When SrCuSi (I41md) is calculated with DFT-PBEsol, the cell volume V is 257.5 Å³, the number of formula units Z is 4 and the volume per atom is 21.46 Å³.

We ran PET-OMat-S (machine-learned potential) on Rh7Co (Fm-3m) (remark: not the ground state) and found that its cell volume V is 439.6 Å³, its number of atoms in the cell is 32 and its volume per atom is 13.74 Å³.

When ordered CdSe0.5Te0.5 (P-4m2) is calculated with DFT-PBEsol, the cell volume V is 124.2 Å³ and the number of atoms in the cell is 4.

We ran PET-OMat-S (machine-learned potential) on CuMgSe2 (Cm) and found that its cell volume V (Z = 4) is 380.5 Å³.

We ran DFT-r2SCAN on Pd3Te4 (C2/m) and found that its cell volume V is 330.8 Å³, its number of formula units Z is 2 and its volume per atom is 23.63 Å³.

We ran rev-vdW-DF2 on RuNbSi (P-6m2) and found that its cell volume V (3 atoms) is 44.98 Å³.

We ran DFT-r2SCAN on zinc-blende indium bismuthide and found that its cell volume V is 308.5 Å³ and its number of atoms in the cell is 8.

We ran PET-OMAD-S (machine-learned potential) on PtLi2Sb (F-43m) and found that its cell volume V (16 atoms) is 247.4 Å³ and its volume per atom is 15.46 Å³.

When PdInCl6 (P-1) is calculated with PET-OMAD-S (machine-learned potential), the cell volume V is 180.7 Å³ and the number of atoms in the cell is 8.

We ran r2SCAN+rVV10 on Ga2Cu9Pt4Ir (Cmmm) and found that its cell volume V is 411.8 Å³ and its number of atoms in the cell is 32.

We ran r2SCAN+U on LiNiO2 (lithium nickel oxide) (I-4m2) and found that its cell volume V (64 atoms) is 533.1 Å³ and its volume per atom is 8.330 Å³.

When Ca2TeSe (R-3m) is calculated with r2SCAN+rVV10, the cell volume V (hexagonal axes) is 345.1 Å³, the number of formula units Z is 3 and the volume per atom is 28.76 Å³.

When Ag2PdY3 (P4/mmm) is calculated with DFT-HSE06, the cell volume V is 139.8 Å³ and the number of atoms in the cell is 6.

We ran DFT-r2SCAN on hexagonal TcBaO3 and found that its cell volume V is 406.8 Å³ and its number of formula units Z is 6.

We ran DFT-PBEsol on RuTiPb4O8 (Cmmm) and found that its cell volume V (Z = 2) is 387.7 Å³.

When Au5Ag4Mn (P4/mmm) is calculated with DFT-r2SCAN, the cell volume V is 173.7 Å³ and the number of formula units Z is 1.

When Cu4Y3Ge4 (Immm) is calculated with DFT-r2SCAN, the cell volume V is 384.8 Å³ and the number of formula units Z is 2.

We ran HSEsol on Ca8Y7Bi8TiSe32 (C2/m) and found that its cell volume V is 3134 Å³ and its number of atoms in the cell is 112.

We ran DFT-PBE on half-Heusler NiErSb and found that its cell volume V (Z = 4) is 251.8 Å³ and its volume per atom is 20.98 Å³.

We ran EAM (force field) on Co2Mo (Fd-3m) and found that its cell volume V is 313.0 Å³ and its number of atoms in the cell is 24.

When Zn2Hg2SeSTe2 (Pmm2) is calculated with PW91, the cell volume V is 474.5 Å³ and the number of formula units Z is 2.

When ordered Ga0.2Al0.8P0.6As0.4 (Imm2) is calculated with DFT-PBE, the cell volume V is 438.0 Å³, the number of atoms in the cell is 20 and the volume per atom is 21.90 Å³.

When Ca2PbSnTe4 (R-3m) is calculated with r2SCAN+rVV10, the cell volume V (hexagonal axes) is 788.2 Å³ and the number of atoms in the cell is 24.

When BiInMg2 (P4/mmm) is calculated with r2SCAN+rVV10, the cell volume V is 98.40 Å³ and the number of formula units Z is 1.